Simulation summary

Compound & Space group & Functional & Current spin polarization [%] \\
\hline
RbAmTe$_{4}$ & P4/nbm & r2SCAN+rVV10 & -18 \\
Tl2MnU2Se6 & C2/m & r2SCAN+rVV10 & 100 \\